Calculated properties

We ran r2SCAN meta-GGA on NaY2NS2 (P-3m1) and found that its magnetic moment per formula unit is 0.00 μB.

When AgHg2GaO4 (P2/m) is calculated with r2SCAN meta-GGA, the magnetic moment per formula unit is 0.00 μB.